First-principles data

ScRuP (P-62m) | r2SCAN, harmonic, at constant volume | isochoric heat capacity at 298 K from r2SCAN harmonic lattice dynamics 66.3 J/(mol K)
PPtTa4 (P4/mcc, #124), element: Pt | r2SCAN, harmonic | edge wavenumber ratio ν_high/ν_low for the first gap in the r2SCAN lattice vibration spectrum (1 in the absence of a gap) 1 | E_ZPE (r2SCAN) 29.7 meV atom⁻¹ | phonon entropy at 298 K calculated with r2SCAN 214.8 J/(mol K) | platinum phonon band centre ωav (r2SCAN) 160 cm-1 | average force constant of the Pt atoms from the r2SCAN meta-GGA 336 N/m | square root of the one-axis MSD of platinum atoms at 0 K calculated with the r²SCAN functional 0.0258 angstrom
K3PaPb2S6 (C2/m, #12) | r2SCAN+rVV10 | vibrational contribution to the entropy at 50 K 66 J/(mol K) | vibrational contribution to the entropy at 100 K 174 J/(mol K) | vibrational contribution to the entropy at 200 K 341 J/(mol K) | vibrational contribution to the entropy at 298 K 451 J/(mol K) | vibrational contribution to the entropy at 600 K 655 J/(mol K) | vibrational contribution to the entropy at 1000 K 806 J/(mol K)
AlC3Sc3 (Pmma, #51) | r2SCAN | convex hull distance ΔE_hull 66 meV atom⁻¹ | cohesive energy of the solid 6.06 eV atom⁻¹ | D(EF) 0.26 per eV per atom | band-structure Sommerfeld coefficient γ_band 4.34 mJ/(mol K²) | D_calc 3.20 g/cm3
Co5Ir4, thin (110)-oriented layer, ≈11-Å-thick layer, film plane {100} in the underlying cubic frame, outermost Co exchanged for Ni | PBEsol+DMFT | γ 66.105 mJ/(mol K²)
RbCe2O4 (Cmcm) | r2SCAN+U | D(EF) 1.18 per eV per atom | band-structure Sommerfeld coefficient γ_band 19.53 mJ/(mol K²) | D_calc 5.79 g/cm3
RuPdGa2 (P4/mmm) | r2SCAN | convex hull distance ΔE_hull 27 meV atom⁻¹ | cohesive energy of the solid 4.53 eV atom⁻¹ | D(EF) 0.33 per eV per atom | band-structure Sommerfeld coefficient γ_band 3.12 mJ/(mol K²) | D_calc 10.39 g/cm3
Pd8Pt2Rh (C2/m, #12) | r2SCAN | convex hull distance ΔE_hull 26 meV atom⁻¹ | cohesive energy of the solid 4.50 eV atom⁻¹ | D(EF) 1.15 per eV per atom | band-structure Sommerfeld coefficient γ_band 29.7 mJ/(mol K²) | D_calc 13.58 g/cm3 | formation energy per atom including spin-orbit coupling 0.005 eV atom⁻¹